At the r2SCAN+U level, monoclinic Hg2Mn3O8 in C2/m shows a mercury phonon band centre of 90 cm⁻¹, a manganese phonon band centre of 335 cm⁻¹ and an oxygen phonon band centre of 451 cm⁻¹.
At the r2SCAN+rVV10 and r2SCAN level, orthorhombic Ba2YInSe5 in Cmc21 shows a Raman shift Δν̃ of the most intense peak of 174 cm⁻¹, a percent of the area under the Raman spectrum due to the strongest band of 22, a scattering efficiency of the strongest Raman-active phonon of 1100 ×10⁻⁹ per cm per sr, a spectrally integrated Raman efficiency (all bands) of 5100 ×10⁻⁹ per cm per sr and a mean ε_∞ of 6.10.